r2SCAN shifted to the HSE06 gap run on CuYSrSe3 (Cmcm, no. 63) finished: refractive index at 589 nm for light polarized along a = 2.78, refractive index for 589 nm light polarised parallel to the b-axis = 2.69, refractive index n_c at 589 nm = 2.77
r2SCAN shifted to the HSE06 gap run on Li2NiP2S6 (P312) finished: ordinary-ray index of refraction at a wavelength of 589 nm = 2.57, refractive index n_c at 589 nm = 2.22
r2SCAN+rVV10 shifted to the HSE06 gap run on alpha-O2AuF6 finished: n (λ = 589 nm, E at 48° to b) = 1.76, n(589 nm) at 28° from the a axis = 2.08, RI at 589 nm (36° from the c axis) = 3.24
r2SCAN+rVV10 shifted to the HSE06 gap run on SnCu2Cl6 (R3, no. 146) finished: ordinary-ray index of refraction at a wavelength of 589 nm = 2.44, refractive index n_c at 589 nm = 2.06
r2SCAN+rVV10 shifted to the HSE06 gap run on C6H15Cl2N (P-1, no. 2) finished: n (λ = 589 nm, E at 11° to b) = 1.59, n(589 nm) at 26° from the a axis = 1.60, RI at 589 nm (45° from the c axis) = 1.65
r2SCAN shifted to the HSE06 gap run on Al3LaCaO7 (P2_1, no. 4) finished: refractive index at 589 nm for light polarized along a = 1.74, refractive index for 589 nm light polarised parallel to the b-axis = 1.75, refractive index n_c at 589 nm = 1.76
r2SCAN+U shifted to the HSE06 gap run on USrKCl6 (P-31c, no. 163) finished: ordinary-ray index of refraction at a wavelength of 589 nm = 1.68, refractive index n_c at 589 nm = 1.65
r2SCAN shifted to the HSE06 gap + spin-orbit coupling run on CuBi3SrS6 (Pmc2_1, no. 26) finished: refractive index at 589 nm for light polarized along a = 3.98, refractive index for 589 nm light polarised parallel to the b-axis = 4.04, refractive index n_c at 589 nm = 3.34
r2SCAN+rVV10 shifted to the HSE06 gap run on AgSn2BrCl4 (C2/m) finished: RI at 589 nm (28° from the c axis) = 2.35, n(589 nm) at 49° from the a axis = 2.56, refractive index for 589 nm light polarised parallel to the b-axis = 2.57
r2SCAN shifted to the HSE06 gap run on Ca2MgCrN4 (Pmn21) finished: refractive index at 589 nm for light polarized along a = 2.69, refractive index for 589 nm light polarised parallel to the b-axis = 2.60, refractive index n_c at 589 nm = 2.56
r2SCAN shifted to the HSE06 gap run on Pa2CePbO8 (I-4m2, no. 119) finished: ordinary-ray index of refraction at a wavelength of 589 nm = 2.50, refractive index n_c at 589 nm = 2.44
r2SCAN+rVV10 shifted to the HSE06 gap run on InYSe2 (R3m, no. 160) finished: ordinary-ray index of refraction at a wavelength of 589 nm = 3.35, refractive index n_c at 589 nm = 3.73
r2SCAN shifted to the HSE06 gap run on TiAlKO4 (P31c, no. 159) finished: ordinary-ray index of refraction at a wavelength of 589 nm = 1.70, refractive index n_c at 589 nm = 1.69
r2SCAN+U shifted to the HSE06 gap run on Mo2FeCsO8 (P-3, no. 147) finished: ordinary-ray index of refraction at a wavelength of 589 nm = 1.94, refractive index n_c at 589 nm = 1.95
r2SCAN+rVV10 shifted to the HSE06 gap run on Ac2NBr3 (Ibam, no. 72) finished: refractive index at 589 nm for light polarized along a = 2.12, refractive index for 589 nm light polarised parallel to the b-axis = 2.11, refractive index n_c at 589 nm = 2.15
r2SCAN shifted to the HSE06 gap run on AmSiBO5 (P3_1, no. 144) finished: ordinary-ray index of refraction at a wavelength of 589 nm = 1.81, refractive index n_c at 589 nm = 1.79
r2SCAN shifted to the HSE06 gap run on PuRb2Si3O9 (P6_3/m, no. 176) finished: ordinary-ray index of refraction at a wavelength of 589 nm = 1.62, refractive index n_c at 589 nm = 1.67
r2SCAN shifted to the HSE06 gap run on PuNaCsF6 (P-31c, no. 163) finished: ordinary-ray index of refraction at a wavelength of 589 nm = 1.42, refractive index n_c at 589 nm = 1.40
r2SCAN+rVV10 shifted to the HSE06 gap run on C12H10CoN8 (P-1, no. 2) finished: RI at 589 nm (45° from the c axis) = 1.62, n(589 nm) at 40° from the a axis = 2.00, refractive index at 589 nm in another direction 45° from the c axis = 2.36
r2SCAN+rVV10 shifted to the HSE06 gap run on P5N6H5Cl8O2 (P-1, no. 2) finished: RI at 589 nm (27° from the c axis) = 1.69, n(589 nm) at 28° from the a axis = 1.69, n (λ = 589 nm, E at 33° to b) = 1.73
r2SCAN+rVV10 shifted to the HSE06 gap run on NaSr3Br7 (Cmcm) finished: refractive index at 589 nm for light polarized along a = 1.77, refractive index for 589 nm light polarised parallel to the b-axis = 1.77, refractive index n_c at 589 nm = 1.78
r2SCAN shifted to the HSE06 gap run on PtMgPr2O6 (P2_1/c, no. 14) finished: RI at 589 nm (52° from the c axis) = 2.19, refractive index for 589 nm light polarised parallel to the b-axis = 2.23, n(589 nm) at 17° from the a axis = 2.23
r2SCAN+rVV10 shifted to the HSE06 gap run on ScKCs2As2 (Ibam, no. 72) finished: refractive index at 589 nm for light polarized along a = 2.67, refractive index for 589 nm light polarised parallel to the b-axis = 2.79, refractive index n_c at 589 nm = 3.03
r2SCAN+rVV10 shifted to the HSE06 gap run on LiCs2HSe (Amm2, no. 38) finished: refractive index at 589 nm for light polarized along a = 1.92, refractive index for 589 nm light polarised parallel to the b-axis = 1.96, refractive index n_c at 589 nm = 1.94
r2SCAN shifted to the HSE06 gap run on Al2MgSi6O16 (P1, no. 1) finished: n(589 nm) at 35° from the a axis = 1.50, n (λ = 589 nm, E at 23° to b) = 1.51, RI at 589 nm (37° from the c axis) = 1.51
r2SCAN shifted to the HSE06 gap run on Cu3YPbBa2O7 (Cm, no. 8) finished: refractive index at 589 nm normal to the bc plane = 2.15, refractive index n_c at 589 nm = 2.56, refractive index for 589 nm light polarised parallel to the b-axis = 2.57
r2SCAN+rVV10 shifted to the HSE06 gap run on Sn2In2KCl7 (Imm2, no. 44) finished: refractive index at 589 nm for light polarized along a = 2.42, refractive index for 589 nm light polarised parallel to the b-axis = 2.36, refractive index n_c at 589 nm = 2.40
r2SCAN+rVV10 shifted to the HSE06 gap run on C20H24CdCl2N4O10 (P-1, no. 2) finished: RI at 589 nm (46° from the c axis) = 1.58, n (λ = 589 nm, E at 25° to b) = 1.82, n(589 nm) at 33° from the a axis = 2.35
r2SCAN+rVV10 shifted to the HSE06 gap run on ThRb2I2Cl4 (I4/mmm, no. 139) finished: ordinary-ray index of refraction at a wavelength of 589 nm = 1.80, refractive index n_c at 589 nm = 1.87
r2SCAN shifted to the HSE06 gap run on AuKH2F8 (C2/m, no. 12) finished: refractive index for 589 nm light polarised parallel to the b-axis = 1.56, n(589 nm) at 12° from the a axis = 1.58, RI at 589 nm (22° from the c axis) = 1.63
r2SCAN shifted to the HSE06 gap run on FeAgOSe (P4/nmm, no. 129) finished: ordinary-ray index of refraction at a wavelength of 589 nm = 2.55, refractive index n_c at 589 nm = 3.53
r2SCAN+rVV10 shifted to the HSE06 gap run on K2HgSnI4 (C2/m) finished: n(589 nm) at 15° from the a axis = 2.34, refractive index for 589 nm light polarised parallel to the b-axis = 2.39, RI at 589 nm (35° from the c axis) = 2.39